Computed values

## C20H20N6NiO10 (#2)
DFT-HSE06 results
calculated VBM–CBM gap: 2.46 eV

## PaBC (Cmcm)
DFT-r2SCAN results
calculated VBM–CBM gap: 0.00 eV

## K2LiAgF6 (#225)
DFT-HSE06 results
calculated VBM–CBM gap: 2.68 eV

## RbSrPSe4 (#11)
DFT-HSE06 results
calculated VBM–CBM gap: 2.52 eV

## CsBC3BrF9 (#198)
DFT-HSE06 results
calculated VBM–CBM gap: 7.63 eV

## K2O (potassium oxide) (#129)
DFT-HSE06 results
calculated VBM–CBM gap: 3.27 eV

## PtPdSi2 (#225)
DFT-HSE06 results
calculated VBM–CBM gap: 0.00 eV

## Na8Mg9Al6SiP16 (#1)
HSEsol results
calculated VBM–CBM gap: 2.35 eV

## RbAlTe2 (#140)
DFT-PBEsol results
calculated VBM–CBM gap: 1.69 eV

## ZnSnO3 (zinc metastannate) (#5)
mBJ results
calculated VBM–CBM gap: 2.29 eV
measured: ZnSnO3 (phase not stated): band gap = 3.5 eV (1e+20 carriers per cm³)

## AgCuSe2 (C2/m)
DFT-HSE06 results
calculated VBM–CBM gap: 0.00 eV

## RbH2SeI (Pmma)
DFT-HSE06 results
calculated VBM–CBM gap: 4.56 eV

## Rb2K2Cd2SnSi (#38)
SOGGA results
remark: doubtful: the gap is so narrow that the bands may be crossed or inverted
calculated VBM–CBM gap: 0.11 eV

## Mn5S8 (#216)
DFT-HSE06 results
calculated VBM–CBM gap: 0.00 eV

## SiTe2 (silicon ditelluride) (#72)
HSE06+D3(BJ) results
calculated VBM–CBM gap: 0.83 eV

## Ca6SeTe5 (#12)
HISS results
calculated VBM–CBM gap: 2.72 eV

## La3P2Se (#12)
r²SCAN+SOC results
calculated VBM–CBM gap: 0.00 eV

## RbScGeCl6 (#149), (11-20) slab, film thickness 6.7 Å
DFT-HSE06 results
calculated VBM–CBM gap: 4.79 eV

## Tl4TeSe5 (#87)
DFT-HSE06 results
calculated VBM–CBM gap: 0.00 eV

## zinc-blende cadmium selenide
HSE06+D3 results
calculated VBM–CBM gap: 1.58 eV
measured: band gap = 1.7 eV (zincblende, 300 K)

## RbSeO2F (#11), (001) in-plane biaxial strain of +0.8%
DFT-r2SCAN results
calculated VBM–CBM gap: 3.85 eV

## BeHgGeSe4 (I-4)
DFT-PBEsol results
calculated VBM–CBM gap: 0.80 eV

## Zn4SSe3 (#121), under uniaxial strain of +2% in the [001] direction
sX-LDA results
calculated VBM–CBM gap: 2.39 eV

## Ba6SrZr(BO3)6 (#148)
DFT-HSE06 results
calculated VBM–CBM gap: 5.88 eV